First-principles data

PBE run on Li2CaSn (P6_3/mmc, no. 194) finished: density = 2.77 g/cm³, energy above competing phases = 139 meV/atom, cohesive energy = 2.45 eV/atom, states at Fermi level = 0.03 per eV per atom